First-principles data

crystal & space group & method & result \\
\hline
tetragonal Mo2 Si1 & No. 140 & PET-MAD-S 1.6 (machine-learned potential) & volume of the conventional unit cell (12 atoms) 172.1 Å³ \\
Sc2SiGe & Amm2 & PBEsol & unit cell volume 144.7 Å³; number of formula units Z 2 \\